DFT results

Compound; Symmetry; System; Method; Remark; Result
orthorhombic K2PbSnS4; Pmn2_1, no. 31; -; r²SCAN+rVV10; -; "NN Sn–S separation 2.39 Å; NN Pb–S separation 2.59 Å; NN K–S separation 3.04 Å"
YVB4; P6/mmm; -; PET-OMat-S (machine-learned potential); -; wavenumber of the lowest-lying optical phonon at the Brillouin zone centre (negative if imaginary) 212.8 cm⁻¹
hexagonal SrSnGe; P6_3/mmc, no. 194; -; DFT (r2SCAN); -; "optical absorption per unit volume of a small spherical particle in water between 400 and 700 nm 8.8 μm²/μm³; optical absorption per unit volume of a small spherical particle in water between 700 and 1350 nm 2.8 μm²/μm³"
trigonal Li3CeBi2; P-3m1, no. 164; 600 K; DFT (r2SCAN); -; "a-axis lattice thermal conductivity 1.9 W/m-K; phonon thermal conductivity along b 1.9 W/m-K; c-axis phonon thermal conductivity kph 1.6 W/m-K"
orthorhombic MgB4; Pnma, no. 62; B vacancy (V_{B}), on the 8d position, fractional coordinates 0.13, 0.06, 0.44; r²SCAN with HSE06 band edges; further charges may be stable; "zero-phonon line for hole capture in charge state -2 0.40 eV; E_rel (h⁺ capture at q = -2) 0.37 eV; average phonon energy ⟨ħω⟩ for hole trapping at a defect of charge -2 56 meV; lower bound on the Huang–Rhys factor S for hole capture in charge state -2 6.7; classical barrier ΔEb for non-radiative hole capture in the -2 charge state 0.00 eV"
HfZrCrMo3; R3m; -; DFT (PBEsol); -; wavenumber of the lowest-lying optical phonon at the Brillouin zone centre (negative if imaginary) 137.4 cm⁻¹
cubic CaMgAgGa; F-43m, no. 216; -; DFT (r2SCAN); -; E_form -0.29 eV atom⁻¹
Ni2PdSi; Cmcm; -; DFT (r2SCAN); -; "ε2 at 3 eV excluding the intraband (Drude) term 9.8; ε2 at 5 eV excluding the intraband (Drude) term 6.8"
monoclinic Tl2PbZrSe4; C2/c, no. 15; -; HSE06+SOC; -; "undoped thermopower at 600 K with ∇T along the direction of best electrical conduction 124 μV K⁻¹; undoped thermopower at 900 K with ∇T along the direction of best electrical conduction 121 μV K⁻¹; thermopower S at 600 K (undoped, direction of second-highest electrical conductivity) 29 μV K⁻¹; thermopower S at 900 K (undoped, direction of second-highest electrical conductivity) 39 μV K⁻¹; 600 K undoped thermopower along the axis of third-highest σ 19 μV K⁻¹; 900 K undoped thermopower along the axis of third-highest σ 44 μV K⁻¹"
monoclinic Cu2ZnSiTe2Se2; C2, no. 5; Ag on the Zn site (Ag_{Zn}); the study of a defect (r²SCAN, against HSE06's band edges); -; defect formation enthalpy at mid-gap EF under the growth conditions most favourable to the defect -0.14 eV
hexagonal Hf2TaInC2; P6_3/mmc, no. 194; -; DFT (r2SCAN); -; volume per atom 15.2 Å^3/atom
Cu2CdGeTe4; I-42m; -1% uniaxial strain along [001]; DFT (r2SCAN); -; volume per atom 28.6 Å^3/atom
monoclinic Sc4Zr2Ga3N3; C2/c, no. 15; -; DFT (r2SCAN); -; E_form -1.32 eV atom⁻¹
ZrSe2/MoSeTe vdW heterojunction; -; -; r²SCAN+rVV10 with HSE06 band edges; "unreliable, as it has next to no gap; this method failed a lab check: barrier for holes"; barrier height for holes going from MoSeTe to ZrSe2 0.796 eV
As22Ge5Se51S22 glass; -; -; r²SCAN with HSE06's shift; "a learned potential made the glass; this method failed a lab check: Tauc gap, between like materials"; calculated Tauc-plot optical bandgap 1.746 eV
monoclinic Li2Th(AsO4)2; P2_1/c, no. 14; -; hybrid DFT (HSE06); -; "calculated direct band gap 6.25 eV; calculated band-gap energy (incl. SOC) 6.23 eV; calculated smallest direct gap including spin–orbit coupling (SOC) 6.23 eV"
trigonal Ca3Ga3TaSi2O14; P321, no. 150; -; DFT (r2SCAN); -; maximum polar LO phonon wavenumber 1038 cm⁻¹
cubic Sr2HgTl; Fm-3m, no. 225; -; r²SCAN+rVV10; -; B0 34 GPa
orthorhombic CdZnSe2 (015) surface; Pnma, no. 62; CdSe-terminated, with Se beneath; r²SCAN+rVV10; -; "displacement of surface selenium atoms away from the middle of the slab 0.51 Å; displacement of surface cadmium atoms away from the middle of the slab -0.47 Å"
monoclinic Au3PoO6; C2/m, no. 12; -; DFT (r2SCAN); -; "effective mass of electrons along the crystallographic b axis 0.27 m0; effective mass of electrons at an angle of 20° to [101] 0.87 m0; effective mass of electrons at an angle of 20° to [10−1] 4.9 m0"
ZnSc2Se4 spinel (110) surface; -; terminated by half a layer of ScSe2, with ZnScSe2 beneath, from the bulk band edges; DFT (r2SCAN); -; surface IP 5.94 eV
cubic AgBC4N4; P-43m, no. 215; +1.6% strain applied along the [001] axis; MACE-MPA-0 (machine-learned potential); -; volume per atom 18.6 Å^3/atom
VSe2; R3m; -; r²SCAN+rVV10; -; "average V Bader charge 1.36 e; average Se Bader charge -0.68 e"
monoclinic RbBaAsSe4; P2_1/m, no. 11; -; r²SCAN+rVV10; -; "hole eff. mass (b direction) 0.27 m0; effective hole mass along a direction 9° from the a axis 5.8 m0; hole mass 9° off the ab-plane normal 12 m0"